Crystal; Symmetry; Theory; Remark; Result
zinc-blende GaP; F-43m; DFT (r2SCAN); -; "unit cell volume 164.5 Å³; number of atoms in the cell 8"
Pb7SnTe8; Fm-3m; DFT (r2SCAN); -; unit cell volume (Z = 4) 2213 Å³
Ta2W3Mo4; P-3m1; EAM (force field); -; unit cell volume (9 atoms) 146.1 Å³
Pd4Au3Ga; I4/mmm; DFT (r2SCAN); -; "unit cell volume 252.3 Å³; number of atoms in the cell 16"
ZrOSe; F-43m; DFT (PBE); -; "unit cell volume (Z = 4) 215.9 Å³; volume per atom 17.99 Å³"
Bi2AuCuS4; Pm; DFT (PBEsol); -; "unit cell volume 178.5 Å³; number of formula units Z 1; volume per atom 22.31 Å³"
LiClF6; R-3; DFT (LDA); doubtful: it relaxed to a cell whose proportions differ from the given one's by over 8%; unit cell volume (hexagonal axes, Z = 3) 280.0 Å³
PbGe3O8; Cmmm; DFT (r2SCAN); -; "unit cell volume 249.7 Å³; number of formula units Z 2; volume per atom 10.41 Å³"